[PBEsol+SOC] IrCuAl6 (P4/mmm, No. 123): density of states within about 0.2 eV of the Fermi energy = 0.372 states/eV per atom
[r²SCAN+rVV10] PrOCl(001) (P4/nmm)/Ca4Al6O13(100) (I-43m): interface separation energy = 0.560 J m⁻², shortest interfacial contact distance = 2.38 Å, interface dipole = 0.864 eV